Calculated properties

compound & symmetry & functional & n_PBEsol & birefringence at the GGA-PBEsol level \\
\hline
VSiF6 & #148 & PBEsol, on the structure from r²SCAN+U, of the electrons alone & 1.522 & 0.020 \\